First-principles data

| Compound | Space group | System | Functional | Remark | Result | expt. |
|---|---|---|---|---|---|---|
| Ba4As2Se | Fd-3m, #227 | at a temperature of 300 K | r2SCAN+rVV10 | - | Λ_median of heat-carrying phonons 18 nm; median speed of heat-carrying phonons 1.4 km/s; κ-weighted median phonon relaxation time 13 ps | - |
| BaCs5I8 | I-4, #82 | - | r2SCAN+rVV10 | - | nearest-neighbour bond length d(Ba–I) 3.56 Å; nearest-neighbour bond length d(Cs–I) 3.76 Å | - |
| La5KC2Cl10 | P2_1/c, #14 | - | r2SCAN+rVV10 | - | ΔEf -2.36 eV/atom | - |
| Pd2Pt2Cu | R-3m | - | r2SCAN meta-GGA | - | EFG asymmetry parameter η at the Pd site 0.00; Vzz(Cu) -0.29 ×10²¹ V/m²; EFG asymmetry parameter η at the Cu site 0.00 | - |
| Co5TaSc2B2 | P4/mbm, #127 | - | r2SCAN meta-GGA | - | Sc 3d PDOS at EF (states/eV/Sc atom) 0.21; Ta 5d PDOS at EF (states/eV/Ta atom) 0.35; Co 3d PDOS at EF (states/eV/Co atom) 0.29; B 2p PDOS at EF (states/eV/B atom) 0.13 | - |
| PH4Br | P4/nmm, #129 | - | r2SCAN+D3(BJ) | - | average electron effective mass 0.46 m_0 | - |
| Au3Ag5 | I-4m2, #119 | - | r2SCAN meta-GGA | - | resistivity × MFP, worst axis 11.2 ×10⁻¹⁶ Ω m² | - |
| ScInS3 | R-3 | - | Boltzmann equation in r2SCAN+rVV10 | - | wave-like tunneling fraction of the lattice thermal conductivity at room temperature from r2SCAN with van der Waals corrections 6.75 %; max/min LTC anisotropy at room temperature (DFT-r2SCAN + BTE) 1.16; κ_lat along the lowest-conductivity axis (T = 300 K, BTE, r²SCAN) 3.12 W/(m·K); mode-averaged phonon linewidth normalized by frequency at room temperature in r2SCAN with van der Waals corrections 2.5 %; lattice thermal conductivity (κxx + κyy + κzz)/3 at room temperature (r2SCAN, BTE) 3.29 W/(m·K) | - |
| Ni2SrSi2N | I4/mmm, #139 | - | HSE06 hybrid DFT | - | softest optical mode frequency at q = 0 (negative if unstable) 138.2 cm⁻¹ | - |
| Bi2CaS4 | Cmcm, #63 | - | r2SCAN+rVV10 | - | modulus of the bismuth nuclear quadrupole coupling e²Qq/h 104 MHz; max. NQR freq. (Bi) 17.2 MHz | - |
| In3Au4Ag2 | C2/m, #12 | - | r2SCAN meta-GGA | - | DOS(EF) (with SOC) 0.27 per eV per atom | - |
| C8H14N2O7 | P-1, #2 | - | r2SCAN+rVV10 | - | energy above the hull (EAH) 153 meV per atom; E_coh 4.60 eV/atom; ρ 1.62 g/cm³ | - |
| Hg2CdMg3Se2Te4 | P1, #1 | - | r2SCAN meta-GGA | - | maximum zone-centre vibrational frequency of the computational cell 278.5 cm⁻¹; enthalpy of mixing ΔH_mix from the Cm end members Cd2HgSeTe2 and Mg2HgSeTe2 -3.109 meV per atom | - |
| La4SnSe3 | I4/mmm | - | r2SCAN+rVV10 | - | DOS(EF) (with SOC) 0.41 per eV per atom | - |
| SrBa2B2S6 | C2/m, #12 | - | r2SCAN+rVV10 | - | electron effective mass at 7° from the normal to the ab plane 0.65 m_0; electron effective mass along [010] 0.70 m_0; me* (7° from [100]) 1.4 m_0 | - |
| V3MnO9 | C2/c, #15 | - | r2SCAN+U | - | 44 component of the elastic stiffness tensor in Voigt notation 17.8 GPa; 55 component of the elastic stiffness tensor in Voigt notation 34.0 GPa; 66 component of the elastic stiffness tensor in Voigt notation 29.1 GPa; 15 component of the elastic stiffness tensor in Voigt notation -2.8 GPa; 25 component of the elastic stiffness tensor in Voigt notation 4.5 GPa; 35 component of the elastic stiffness tensor in Voigt notation 9.0 GPa | - |
| SiS2 | P4_2/nmc, #137 | - | HSE06 hybrid DFT | - | calculated smallest valence-to-conduction band separation at the same k-point 3.01 eV; ρ 1.63 g/cm³; energy relative to competing phases 44 meV per atom | SiS2 (orthorhombic, Ibam): density 2.02 g/cm³ |
| Cu2SrO2 | I4_1/amd, #141 | (001) biaxial strain, ε = +1% | r2SCAN meta-GGA | - | average volume per atom 14.8 Å³ per atom | - |
| EuB2F8 | C2/m, #12 | - | r2SCAN meta-GGA | - | energy above the hull (EAH) 0.0 meV per atom; E_coh 5.39 eV/atom; ρ 4.27 g/cm³ | - |
| Cu2ZrP2 | P-3m1 | - | GGA-PBEsol | - | density of states within about 0.2 eV of the Fermi energy 0.148 states/eV per atom | - |
| HfCuSiP | P4/nmm | - | GAM | - | B0 163 GPa | - |
| Au3Sn2 | Fdd2 | - | r2SCAN meta-GGA | - | Vzz(Sn) -2.94 ×10²¹ V/m²; EFG asymmetry parameter η at the Sn site 0.84 | - |
| Al8Mo3 | C2/m, #12 | dilute Sn impurity | r2SCAN meta-GGA | it replaces Al | solution energy E_sol at solute saturation 0.58 eV; volume change of the host lattice 6.4 Å³ per solute atom | - |
| HfVCN | I-4m2, #119 | - | HISS | - | average volume per atom 10.6 Å³ per atom | - |